DFT results

HSE06 run on tetragonal HgZnTe2 [P-4m2, No. 115], N at the Te position (NTe) finished: (0/−1) charge transition level above the VBM = 0.02 eV, (0/−1) charge transition level below the CBM = 0.95 eV
PET-OMAD-S+D3(BJ) (machine-learned potential) run on monoclinic WSSe [Pm, No. 6], neutral W-site vacancy (VW) (next to 2 S and 4 Se), 24-atom cell, from the pure elements finished: E_form = 5.0 eV
MVS run on cubic PdIn2 [Fm-3m, No. 225] finished: density of states within about 0.2 eV of the Fermi energy = 0.361 states/eV per atom, average Fermi velocity = 12.45 10⁵ m/s
r2SCAN run on orthorhombic Ti3N4 [Cmcm, No. 63] finished: volume per atom = 10 Å3/atom
HSE06 run on Cu2SiSe0.312S2.688 [Cc, No. 9], chemically disordered alloy finished: bandgap calculated with spin–orbit coupling (SOC) = 2.32 eV, calculated Eg bowing factor = 0.19 eV
r²SCAN and r²SCAN+rVV10 run on trigonal Sr2Bi2Te5 [P-3m1, No. 164] finished: ε_inf = 11.8, ionic permittivity = 20.3, refr. index = 3.43, Δn = 0.681, below-bandgap Fresnel reflectance = 0.301, high-frequency polarizability α∞ = 60.4 Å³ per formula unit
r²SCAN+rVV10 run on triclinic CsPO2S [P-1, No. 2] finished: electron DOS effective mass = 0.49 m_e, effective DOS Nc (T = 300 K) = 8.7e+18 per cm³, energy offset of the second conduction band from the first = 0.61 eV, effective mass of holes = 6.8 m_e, hole DOS mass mdh = 6.0 m_e, effective density of states in the valence band at 300 K = 3.7e+20 per cm³
r²SCAN with spin–orbit coupling run on AlF3 [Pm-3m], holes finished: peak τ-scaled power factor σS²/τ at 300 K = 40 ×10¹⁰ W/(m K² s), peak τ-scaled power factor σS²/τ at 600 K = 64 ×10¹⁰ W/(m K² s), peak τ-scaled power factor σS²/τ at 900 K = 78 ×10¹⁰ W/(m K² s)